Calculated properties

tetragonal Pd4Au3Al(114) (space group I4/mmm) by RPBE → ΔE_ads(OH) at the RPBE level -0.19 eV, ΔE_ads(OOH) at the RPBE level 3.33 eV, E_ads(OH) − E_ads(OOH) (RPBE) -3.524 eV